DFT results

| formula | space group | theory | remark | net moment [μB/formula unit] |
|---|---|---|---|---|
| tetragonal Pd₂Co | I4/mmm, No. 139 | PBEsol | - | 2.67 |
| triclinic V₃Cu₅TlO₁₃ | P-1, No. 2 | r2SCAN+U | the magnetic order is undecided | 0.00 |
| Pr2CuO4 | I4/mmm | revTPSS | other calculations of this phase find no net moment | 3.50 |
| orthorhombic SrNiO₃ (strontium nickelate) | Pbca, No. 61 | r2SCAN+U | - | 0.00 |
| cubic NiPtFe₆ | Fm-3m, No. 225 | PBEsol | - | 16.51 |
| tetragonal TiMnN | P4/mmm, No. 123 | r²SCAN | - | 0.00 |
| orthorhombic IrMgLiO₄ | Imma, No. 74 | r²SCAN | - | 0.00 |
| cubic Be₁₆Ni₇Zr₆ | Fm-3m, No. 225 | r²SCAN | - | 0.00 |